Calculated properties

| Formula | Space group | Functional | Real part of the dielectric constant at a wavelength of 633 nm | Im(ε) at 633 nm |
|---|---|---|---|---|
| Y2CuAu4Al3 | P-4m2 | r2SCAN | -11 | 9.3 |
| Ti3VGa2C2 | P3m1 | r2SCAN | 6.9 | 20 |
| LaZrNi2P2 | P-3m1 | r2SCAN | 6.2 | 13 |
| Rh5Zn4Al | P4/mmm | r2SCAN | -0.70 | 13 |
| Pd5Ag7 | C2/m | r2SCAN | -6.2 | 15 |
| VRhSb | F-43m | r2SCAN | 16 | 12 |
| Mg3IrIn3 | P63/mmc | r2SCAN | -10 | 26 |
| Nb2V3Ga | R-3m | r2SCAN | -4.1 | 31 |
| Mg14SiBi | Amm2 | r2SCAN | -29 | 16 |
| AgZr4S8 | F-43m | r2SCAN | 9.7 | 1.8 |
| SrCo4Ge6 | I-42m | r2SCAN | 17 | 26 |
| YCo3Ge2 | P6/mmm | r2SCAN | -0.62 | 14 |
| TaNi2Te2 | Pnma | r2SCAN+rVV10 | 6.0 | 16 |
| Mg3Ag3In2 | Pmmn | r2SCAN | -20 | 42 |
| RhRuO4 | I41md | r2SCAN | 1.0 | 8.1 |
| ScNbGa | P4/nmm | r2SCAN | -3.3 | 20 |